First-principles data

r2SCAN predicts that Ac3AsSe3 in R3c, No. 161 has a total magnetic moment of 0.00 μB per formula unit.